Al₄Ru₃MnMg₄ [No. 71] by DFT-PBEsol => DOS near EF (about ±0.4 eV) 0.580 states/eV per atom, spin polarization ratio near the Fermi energy -24.46 %, maximum spin magnetic moment on a single atom 2.827 Bohr magnetons, mixing enthalpy with respect to Pmmm MgRuAl and Pmmm MgMnAl -5.097 meV atom⁻¹
ordered Sr₂InAu₃Sn₃.₅Ge₀.₅ [No. 121] by DFT-r2SCAN => DOS near EF (about ±0.4 eV) 0.277 states/eV per atom
Ta13W3 [Amm2], neutral Ta vacancy (site 2 of 7), 32-atom cell by DFT-HSE06 => DOS near EF (about ±0.4 eV) 0.882 states/eV per atom
Ga₂Ag₃Au₈ [No. 65], neutral Au interstitial (Auᵢ), 26-atom supercell by r2SCAN-L => DOS near EF (about ±0.4 eV) 0.307 states/eV per atom
Ti2Ru [P4/mmm] by vdW-DF3-opt1 => DOS near EF (about ±0.4 eV) 0.847 states/eV per atom
NbTi₇S₈ [No. 187] by SCAN => DOS near EF (about ±0.4 eV) 0.370 states/eV per atom
PtCo3Si8 [Cmmm] by LAK => DOS near EF (about ±0.4 eV) 0.251 states/eV per atom
Ga₆InN₄As₃ [No. 160] by r2SCAN+SOC => DOS near EF (about ±0.4 eV) 0.089 states/eV per atom
FeGa [R-3m] by SOGGA => DOS near EF (about ±0.4 eV) 0.719 states/eV per atom, spin polarization ratio near the Fermi energy -38.01 %, maximum spin magnetic moment on a single atom 2.314 Bohr magnetons
RhZr₆As₂ [No. 157] by mBEEF => DOS near EF (about ±0.4 eV) 0.810 states/eV per atom
IrNiTa₂P₂ [No. 31], superlattice, 2/2 stacking by DFT-PBEsol => DOS near EF (about ±0.4 eV) 0.560 states/eV per atom
ordered Mg₀.₅Zn₀.₅Zr₂ [No. 123], Sc-on-Zr substitution (ScZr) (next to 4 Mg and 8 Zr), 1 in every 16 substituted by DFT-r2SCAN => DOS near EF (about ±0.4 eV) 0.821 states/eV per atom
GaZn₂Rh₄Hf [No. 123], neutral Hf vacancy (VHf), 32-atom supercell by DFT-PBEsol => DOS near EF (about ±0.4 eV) 0.405 states/eV per atom
IrRu₃ [No. 194] by DFT-r2SCAN => DOS near EF (about ±0.4 eV) 0.826 states/eV per atom
Pd₂PtZr [No. 123] by HSE12s (remark: doubtful: the average over energy may be far from the value at the Fermi level itself, and can even change the other way) => DOS near EF (about ±0.4 eV) 0.359 states/eV per atom
Pt₃Hf₅ [No. 140] by mBEEF => DOS near EF (about ±0.4 eV) 1.004 states/eV per atom